At the PET-MAD-S 1.6 (machine-learned potential) level, rhombohedral Sc2Ti2Ir3 in R-3m (-1.5% [1-100] uniaxial strain) shows a V/N of 17.4 Å^3/atom.

According to DFT (r2SCAN), Zr6MoSb2 in P-62m has a real part of the relative permittivity at 633 nm of 1.2 and an imaginary permittivity ε″ at 633 nm of 21.

At the r2SCAN + SOC level, Ni2Pt8Ga in C2/m shows a magnetocrystalline anisotropy energy per unit volume of 2.58 MJ/m³, a MCA energy of 1.3 meV per magnetic atom, a magnetocrystalline anisotropy field μ₀H_A of 25 T, a magnetic hardness parameter of 6.96, a theoretical (BH)_max of 13 kJ/m³ and a spin-only magnetisation of 0.26 T.

At the hybrid DFT (HSE06) level, Si on Ga's site in CdGa4Sb4Se in R3m (site 3a at 0 0 0.6) shows a (0/+1) thermodynamic transition level above the valence band edge of 0.80 eV and a (0/+1) thermodynamic transition level below the conduction band edge of 0.00 eV.

At the DFT (r2SCAN) level, orthorhombic TaW3N4 in Cmm2 shows a V/N of 10.3 Å^3/atom.

According to DFT (r2SCAN), orthorhombic Y2Pt3Si2 in Pbam has a real part of the relative permittivity at 633 nm of 14 and an imaginary permittivity ε″ at 633 nm of 23.

According to hybrid DFT (HSE06), orthorhombic Cs2PdAs in Cmcm has a largest magnitude of the magnetisation integrated over one Pd-centred atomic sphere of 0.19 Bohr magnetons and a largest magnitude of the magnetisation integrated over one As-centred atomic sphere of 0.14 Bohr magnetons.

At the DFT (r2SCAN) level, tetragonal CaAu2GaAl in I-4m2 shows a density of states at the Fermi energy of 0.45 per eV per atom.

According to r2SCAN + SOC, electrons in monoclinic In6Se7 in P21/m (remark: The undoped crystal's own electrons and holes change the coefficient by 10 μV/K or more up to 10¹⁸ per cm³ at 300 K, up to 10¹⁹ at 600 K and up to 10²⁰ at 900 K, and the second set's often at heavier doping and lower temperature too. Those values hang on the gap, and on giving electrons and holes the same relaxation time. r2SCAN usually makes a gap too narrow. HSE06 gives these bands a gap of 0.30 eV) has a thermoelectric power at 300 K and a carrier density of 1e+18 cm⁻³ of -96 μV K⁻¹, a thermoelectric power at 300 K and a carrier density of 1e+19 cm⁻³ of -152 μV K⁻¹, a thermoelectric power at 300 K and a carrier density of 1e+20 cm⁻³ of -80 μV K⁻¹ and a thermoelectric power at 300 K and a carrier density of 1e+21 cm⁻³ of -25 μV K⁻¹.

At the r2SCAN+rVV10 with HSE06 band edges level, N on Se's site in Ra2SrSe3 in P-3m1 (site 1b at 0 0 0.5) shows a zero-phonon line (ZPL) for hole capture at q = -1 of 1.86 eV, a structural relaxation energy after a defect of charge -1 captures a hole of 0.61 eV, an average vibrational quantum for hole capture by a center of charge -1 of 12 meV, a lower-bound estimate of the Huang–Rhys parameter S for hole trapping in charge state -1 of 51.7 and an emission maximum assuming radiative hole capture by a center of charge -1 of 1.25 eV.

According to DFT (r2SCAN), HfMn2SiC in Cmcm has a V/N of 12.6 Å^3/atom.

At the DFT (PBEsol) level, CoNiAgCu in Pmm2 shows a minimum optical phonon frequency ω_min at the Γ point (imaginary modes negative) of 99.45 cm-1.

According to r2SCAN+U, tetragonal MnGaMoO6 in P42nm has a Curie temperature (Tc) of 125 K, a TMF of 253 K, a θCW of 156 K, a bandwidth of the spin-wave dispersion of 188 meV, a spin wave stiffness parameter Dsw of 87 meV Å² and an exchange stiffness parameter of 1.5 pJ/m.

At the hybrid DFT (HSE06) level, orthorhombic MgZn2S3 in Fdd2 shows a theoretical Eg (direct) of 3.76 eV.

At the DFT (r2SCAN) level, tetragonal CoNi2Cu in P4/mmm shows a spectral width of the indefinite-permittivity range of 0.00 eV and a mean imaginary part of the interband dielectric function from 800 to 2500 nm of 42.

According to DFT (r2SCAN), tetragonal MnNiPd2 in P4/mmm has an imaginary part of the dielectric constant due to interband transitions at 3 eV of 14 and an imaginary part of the dielectric constant due to interband transitions at 5 eV of 5.3.

At the hybrid DFT (HSE06) level, ZnCrO(AsO4) in Pnma shows a theoretical Eg (direct) of 3.47 eV.

At the r2SCAN+U+rVV10 level, trigonal RbSnVCl6 in P312 shows an energy above hull (E_hull) of 87 meV atom⁻¹, a mass density of 2.79 g cm⁻³ and a SOC-corrected formation energy of -1.520 eV atom⁻¹.

At the BEEF-vdW level, half-Heusler GdPdBi shows a ΔEf of -0.89 eV atom⁻¹.

At the DFT (r2SCAN) level, Ca4GeN4 in P-1 shows a V/N of 15.2 Å^3/atom.

According to r2SCAN+U, rhombohedral CoCmO3 in R-3c (remark: One compound that might be among its lowest competing phases, Co3Cm4O10 (structure by analogy, space group P2_1/c, with 68 atoms in its primitive cell), went uncalculated, so the energy above the hull may be too low) has an energy above hull (E_hull) of 40 meV atom⁻¹.

According to r2SCAN+rVV10, triclinic C7H14ClNS2Sn in P-1 has a single-crystal elastic constant C11 of 16.9 GPa, a single-crystal elastic constant C12 of 6.1 GPa, a single-crystal elastic constant C13 of 7.0 GPa, a single-crystal elastic constant C22 of 17.6 GPa, a single-crystal elastic constant C23 of 8.4 GPa and a single-crystal elastic constant C33 of 27.0 GPa.

According to r2SCAN+U, 8H-barium manganite (T/K = 600) has a lattice thermal conductivity (kL) of 2.3 W/(m·K), a phonon thermal conductivity of the isotopically pure crystal of 2.3 W/(m·K), a lattice thermal conductivity including grain-boundary scattering (100 nm grains) of 2.1 W/(m·K), a thermal diffusivity α (lattice only) of 0.79 mm²/s, a CV per unit volume of 2.94 MJ/(m³ K) and a heat-capacity-weighted anharmonic linewidth (% of frequency) of 3.3.

At the r2SCAN + SOC level, monoclinic FeRuPt6 in C2/m shows a magnetocrystalline anisotropy energy per unit volume of 2.07 MJ/m³ and a MCA energy of 0.76 meV per magnetic atom.